compound  symmetry  case  method  remark  result
Ag2ZnSnS4  I-42m  (001) surface  r2SCAN+rVV10  -  surface ionization energy 5.29 eV
MoSeCl3  #15  temperature: 300 K  r2SCAN+U+rVV10  -  lattice thermal conductivity (a) 1.4 W/(m K); lattice thermal conductivity (b) 0.74 W/(m K); lattice thermal conductivity (c) 1.8 W/(m K)
Sr2Cu3Ga5  P-4m2  -  DFT-r2SCAN  -  shear modulus 27.9 GPa; Young's modulus 73.5 GPa; Poisson ratio 0.32; density 6.13 g/cm³; hydrostatic bulk modulus 66.9 GPa; universal anisotropy index 0.16
intermetallic VFe14Co  #65  -  DFT-r2SCAN  -  net magnetic moment 2.21 μB/atom
intermetallic CaY4  #87  -  DFT-HSE06  -  calculated band gap 0.00 eV
Ba3SiS5  #140  -  DFT-r2SCAN  -  formation energy -2.03 eV/atom
Y6Mg5Sn  Cmmm  -  DFT-r2SCAN  -  states at Fermi level with spin-orbit coupling 0.88 per eV per atom
intermetallic Ba3La6CoIr2  #162  -  DFT-PBEsol  -  volume 36.7 Å³/atom
KAsF6  #148  -  optB88-vdW  -  calculated band gap 4.93 eV
magnesium cadmium telluride (MgCd2Te3)  #5  -  optB88-vdW  -  mean electron effective mass 0.08 m_e
manganese iron germanide (MnFe5Ge3)  #162  -  DFT-r2SCAN  -  density 8.10 g/cm³
aluminum titanium molybdenum nitride (AlTiMo3N6)  #182  -  DFT-PBEsol  -  net magnetic moment 0.00 μB/atom
In3Al2N3As2  #160  -  DFT-r2SCAN  -  lowest optical phonon at the zone centre (negative if imaginary) 30.43 cm⁻¹
Na2Mg2C12O12·2H2O  #14  -  DFT-r2SCAN  -  net magnetic moment 0.00 μB/atom
SrNbO3  Pnma  -  G0W0@r2SCAN  -  narrowing of the bands at the Fermi level by G0W0 from r2SCAN 7 %; occupied bandwidth by G0W0 from r2SCAN 1.06 eV; quasiparticle weight Z at the Fermi level by G0W0 from r2SCAN 0.626
cesium manganese arsenide (CsMn4As3)  #123  -  DFT-r2SCAN  -  electron density of states mass 2.0 m_e; effective density of conduction states at 300 K 7.3e+19 per cm³; distance to the next conduction band of its spin 0.03 eV; hole mass 0.97 m_e; hole density of states mass 2.8 m_e; effective density of valence states at 300 K 1.2e+20 per cm³
YB2 on AlGaN2(000-1)  -  -  r2SCAN with HSE06 band edges  this method failed its lab check  electron barrier 0.43 eV; hole barrier 3.75 eV
Co3Cu  I4/mmm  -  HSE03  -  volume 11.8 Å³/atom
intermetallic Pt9In2Al  #123  -  DFT-r2SCAN  -  bulk modulus 227 GPa
C28H22N4O2  #2  -  DFT-HSE06  -  calculated band gap 3.48 eV
scandium rhodium antimonide (Sc3Rh4Sb)  #166  -  DFT-r2SCAN  -  volume 16.6 Å³/atom
beryllium cadmium mercury sulfide (BeCdHgS3)  #156  -  WC  -  calculated smallest direct gap 0.787 eV
lithium tin iodide (Li2SnI6)  #162  -  r2SCAN+rVV10  -  density 4.77 g/cm³; energy above competing phases 7 meV/atom; cohesive energy 2.54 eV/atom
intermetallic SrIr3Zn2  #191  -  DFT-r2SCAN  -  sizes of spin moments (with spin-orbit coupling, Ir) 0.00 μB; net spin moment (with spin-orbit coupling) 0.00 μB per formula unit